Calculated properties

- monoclinic BaAu₂Bi₂ [P2₁/m]: PET-OMat-S (machine-learned potential) unit-cell volume (Z = 2) 298.0 Å³
- cubic Sr₂ZrAlO₆ [Fm3̄m]: rMS-RPBEl unit-cell volume (40 atoms) 514.4 Å³, volume per atom 12.86 Å³
- monoclinic WMo₂VS₃O₅ [Cm]: PBE+D3(BJ) unit-cell volume 330.8 Å³, number of atoms in the cell 24, volume per atom 13.78 Å³
- Ag2CuAl [Pmmm]: TM unit-cell volume (Z = 1) 59.61 Å³
- ZnGe2SiTe2 [R3m]: PBE+D3(BJ) unit-cell volume (hexagonal axes) 470.0 Å³, number of formula units Z 3
- Na3As-type sodium phosphide: r2SCAN meta-GGA unit-cell volume 184.6 Å³, number of atoms in the cell 8, volume per atom 23.07 Å³
- AgCuSn2 [P4/mmm]: HSEsol unit-cell volume (Z = 1) 78.13 Å³
- orthorhombic Ta₃Nb₅Pt₂ [Amm2]: BEEF-vdW unit-cell volume 353.8 Å³, number of formula units Z 2